- tetragonal SeTl: r²SCAN + spin-orbit coupling (remark: The undoped crystal's own electrons and holes change the coefficient by 10 μV/K or more up to 10¹⁸ per cm³ at 300 K, up to 10¹⁹ at 600 K and up to 10²⁰ at 900 K, and the second set's often at heavier doping and lower temperature too. Those values, of which some even have their sign reversed, hang on the gap, and on giving electrons and holes the same relaxation time. r2SCAN usually makes a gap too narrow. HSE06 gives these bands a gap of 0.44 eV) undoped Seebeck coefficient with scattering by density of states (300 K) -67 μV/K, undoped Seebeck coefficient with scattering by density of states (600 K) -40 μV/K, undoped Seebeck coefficient with scattering by density of states (900 K) -26 μV/K
- CrGa2O8Pu (space group Cmmm): r²SCAN energy above hull 126 meV/atom, cohesive energy 5.14 eV/atom, density 7.24 g/cm³, formation energy with spin-orbit coupling -2.250 eV/atom
- Ba3O9W2 (space group R-3c), As_W, site fraction 1/4: HSE theoretical widest gap near the Fermi level 4.039 eV, theoretical gap between filled and empty levels 1.004 eV, net spin moment of the cell 1 μB, largest spin moment on one atom 0.262 μB
- CaCu4P3 (space group P4/mmm): r²SCAN colour CIELAB (L*) 65, colour CIELAB (a*) 1, colour CIELAB (b*) -8, colour CIELAB (C*) 8